r2SCAN+rVV10 run on trigonal Br6 Mg1 Tl1 Y1 (space group P-31c) finished: energy separation between the two highest valence bands = 0.42 eV
r2SCAN meta-GGA run on tetragonal tantalum mononitride (space group I4_1md) finished: energy separation between the two highest valence bands = 2.06 eV
r2SCAN meta-GGA run on orthorhombic barium indate (space group Pmm2) finished: energy separation between the two highest valence bands = 0.59 eV
r2SCAN meta-GGA run on monoclinic Bi2 O10 Se3 (space group C2/c) finished: energy separation between the two highest valence bands = 0.00 eV
r2SCAN+rVV10 run on trigonal As1 Cl6 K1 Pb1 (space group P312) finished: energy separation between the two highest valence bands = 0.23 eV
r2SCAN+rVV10 run on orthorhombic ordered Mg0.5Zn0.5Se (space group Pmn2_1) finished: energy separation between the two highest valence bands = 0.00 eV
r2SCAN+rVV10 run on C10H26O6P2Sn (space group P-1) finished: energy separation between the two highest valence bands = 0.03 eV
r2SCAN+rVV10 run on orthorhombic Cs1 Dy1 S4 Si1 (space group P2_12_12_1) finished: energy separation between the two highest valence bands = 0.00 eV
r2SCAN meta-GGA run on cubic Ba1 In1 O6 Sb1 Sr1 (space group F-43m) finished: energy separation between the two highest valence bands = 0.00 eV
r2SCAN+rVV10 run on monoclinic Ac1 Na3 Pm2 Se6 (space group C2/m) finished: energy separation between the two highest valence bands = 0.00 eV
r2SCAN meta-GGA run on monoclinic La1 S6 Sc3 (space group P2_1/m) finished: energy separation between the two highest valence bands = 0.37 eV
r2SCAN meta-GGA run on Na3ZrF7 (space group Cm) finished: energy separation between the two highest valence bands = 0.09 eV
r2SCAN+rVV10 run on Rb2Y2TeSe3 (space group P3m1) finished: energy separation between the two highest valence bands = 0.00 eV
r2SCAN+rVV10 run on RbNaTe (space group P4/nmm) finished: energy separation between the two highest valence bands = 0.00 eV
r2SCAN+rVV10 run on K4Au6S5 (space group P-62c) finished: energy separation between the two highest valence bands = 0.00 eV
r2SCAN meta-GGA run on RbTlHg2F8 (space group P2/m) finished: energy separation between the two highest valence bands = 0.03 eV
r2SCAN+rVV10 run on monoclinic C7H7ClCuNO2 (space group P2_1/c) finished: energy separation between the two highest valence bands = 0.00 eV
r2SCAN+rVV10 run on rhombohedral K4 Sm3 Tb1 Te8 (space group R-3m) finished: energy separation between the two highest valence bands = 0.00 eV
r2SCAN+rVV10 run on LiBaBiS3 (space group P21/m) finished: energy separation between the two highest valence bands = 0.18 eV
r2SCAN+rVV10 run on monoclinic C5H8ClN3 (space group C2/m) finished: energy separation between the two highest valence bands = 0.13 eV
r2SCAN meta-GGA run on monoclinic Ag1 As1 S2 (space group P2_1) finished: energy separation between the two highest valence bands = 0.29 eV
r2SCAN meta-GGA run on monoclinic O11 Pb2 Te3 U1 (space group P2_1/c) finished: energy separation between the two highest valence bands = 0.00 eV
r2SCAN meta-GGA run on tetragonal Se4 Si1 Zn2 (space group I-42m) finished: energy separation between the two highest valence bands = 0.58 eV
r2SCAN+rVV10 run on rhombohedral Hg1 K2 Na2 Sb2 (space group R-3m) finished: energy separation between the two highest valence bands = 0.00 eV
r2SCAN meta-GGA run on monoclinic O8 Pd3 Zn2 (space group C2/m) finished: energy separation between the two highest valence bands = 0.11 eV
r2SCAN+rVV10 run on monoclinic aluminium selenide (space group Cc) finished: energy separation between the two highest valence bands = 0.16 eV
r2SCAN+rVV10 run on NH4Cl (space group P63mc) finished: energy separation between the two highest valence bands = 0.00 eV
r2SCAN+rVV10 run on monoclinic C7H4BrN3O2 (space group P2_1/c) finished: energy separation between the two highest valence bands = 0.00 eV
r2SCAN+rVV10 run on Rb2Sc2HfTe6 (space group C2/m) finished: energy separation between the two highest valence bands = 0.00 eV
r2SCAN meta-GGA run on triclinic Ag10 Ge4 O13 (space group P-1) finished: energy separation between the two highest valence bands = 0.00 eV
r2SCAN+rVV10 run on orthorhombic Ga1 P1 Se4 (space group C222_1) finished: energy separation between the two highest valence bands = 0.19 eV
r2SCAN+rVV10 run on CsAgCl4 (space group C2/c) finished: energy separation between the two highest valence bands = 0.00 eV